## monoclinic Al$_{2}$NdLaO$_{2}$Se$_{4}$ (Cm)
MACE-MPA-0 (machine-learned potential) results
unit cell volume: 379.1 Å³
number of formula units Z: 2

## monoclinic Ag$_{3}$Ni$_{4}$FeO$_{8}$ (C2/m)
PBE+U results
unit cell volume: 348.8 Å³
number of formula units Z: 2
volume per atom: 10.90 Å³

## monoclinic Zn$_{2}$MgSe$_{3}$ (Cm)
WC results
unit cell volume: 580.6 Å³
number of formula units Z: 4

## orthorhombic RuLa$_{3}$Sr (Cmmm)
r2SCAN results
unit cell volume (20 atoms): 760.4 Å³

## triclinic CdZn$_{3}$Ge$_{4}$As$_{6}$Sb$_{2}$ (P1)
r2SCAN results
unit cell volume: 394.7 Å³
number of formula units Z: 1
volume per atom: 24.67 Å³

## LaY2In (P4/mmm)
HSE06 results
unit cell volume: 126.2 Å³
number of atoms in the cell: 4
volume per atom: 31.56 Å³

## sulvanite Cu3VS4 (P-43m)
MS2 results
unit cell volume: 154.6 Å³
number of formula units Z: 1

## CsMgBiH6 (P3m1)
r2SCAN results
unit cell volume: 179.2 Å³
number of formula units Z: 1

## hexagonal Al$_{3}$AgCa$_{3}$Ge$_{2}$ (P$\bar{6}$2m)
r2SCAN results
unit cell volume (Z = 1): 188.7 Å³

## monoclinic Si$_{2}$Bi$_{2}$Se (P2$_{1}$/m)
r²SCAN+rVV10 results
unit cell volume: 1652 Å³
number of formula units Z: 12
volume per atom: 27.53 Å³

## orthorhombic Pt$_{3}$Fe$_{3}$V$_{2}$ (Pmmm)
r2SCAN results
unit cell volume (Z = 1): 109.1 Å³

## orthorhombic CuY$_{2}$O$_{4}$ (Cmce)
r²SCAN+U results
unit cell volume: 351.4 Å³
number of atoms in the cell: 28

## beta-trisilicon tetranitride
non-SCC DFTB (tight binding) results
unit cell volume: 146.5 Å³
number of formula units Z: 2
volume per atom: 10.46 Å³

## BaMgGaSn2 (I-4m2)
PET-MAD-S 1.6 (machine-learned potential) results
unit cell volume (Z = 2): 285.7 Å³

## monoclinic VMg$_{5}$O$_{6}$ (C2/m)
HSE06 results
unit cell volume (Z = 2): 225.4 Å³

## cubic AlGa$_{3}$N$_{4}$ (P$\bar{4}$3m)
GFN1-xTB (tight binding) results
unit cell volume: 102.0 Å³
number of formula units Z: 1

## Mg4Al (Immm)
SevenNet-l3i5 (machine-learned potential) results
unit cell volume: 214.4 Å³
number of formula units Z: 2
volume per atom: 21.44 Å³

## orthorhombic AuK$_{2}$P (Cmcm)
PBEsol results
unit cell volume (16 atoms): 437.4 Å³
volume per atom: 27.34 Å³

## rhombohedral Sn$_{2}$PbNi$_{2}$O$_{8}$ (R$\bar{3}$m)
PBE+U results
unit cell volume (hexagonal axes): 526.9 Å³
number of formula units Z: 3
volume per atom: 13.51 Å³

## KSnF3 (Pm-3m)
r2SCAN results
unit cell volume: 101.2 Å³
number of formula units Z: 1
volume per atom: 20.25 Å³

## monoclinic Bi$_{2}$SnSe (P2$_{1}$/m)
r²SCAN+rVV10 results
unit cell volume: 248.6 Å³
number of formula units Z: 2
volume per atom: 31.07 Å³

## cubic ZnMgY$_{4}$S$_{8}$ (F$\bar{4}$3m)
MACE-MPA-0 (machine-learned potential) results
unit cell volume: 1371 Å³
number of formula units Z: 4

## pyrite-type nickel disulphide (Pa$\bar{3}$)
PET-OMat-S (machine-learned potential) results
unit cell volume (Z = 4): 177.1 Å³

## trigonal Sn$_{3}$Ge$_{2}$C$_{7}$ (P3m1)
PBEsol results
unit cell volume: 157.8 Å³
number of atoms in the cell: 12
volume per atom: 13.15 Å³

## TiMo2ReS8 (Imm2)
PBE+D3(BJ) results
unit cell volume: 414.4 Å³
number of atoms in the cell: 24

## monoclinic Ba$_{5}$C$_{2}$F$_{2}$ (Cm)
r2SCAN results
unit cell volume: 653.6 Å³
number of atoms in the cell: 18
volume per atom: 36.31 Å³

## monoclinic Fe$_{2}$Mn$_{5}$ScO$_{12}$ (C2/m)
PBE+U results
unit cell volume (40 atoms): 420.8 Å³

## rhombohedral CaPoO$_{3}$ (R3c)
r2SCAN results
unit cell volume (hexagonal axes, 30 atoms): 464.4 Å³

## hexagonal ZnYMg (P$\bar{6}$2m)
PET-OMAD-S (machine-learned potential) results
unit cell volume (Z = 3): 197.4 Å³

## half-Heusler BiPdLa
r²SCANh results
unit cell volume (12 atoms): 330.4 Å³

## orthorhombic ruthenium diboride (RuB$_{2}$) (Pmmn)
r2SCAN results
unit cell volume (Z = 2): 53.78 Å³

## monoclinic Al$_{5}$Mg (P2/m)
MACE-MPA-0 (machine-learned potential) results
unit cell volume: 104.0 Å³
number of atoms in the cell: 6